DFT results

Task: estimate the CAM-B3LYP result for Ba3N2 (tribarium dinitride) [R-3c].
Answer: calculated energy band gap 3.4 eV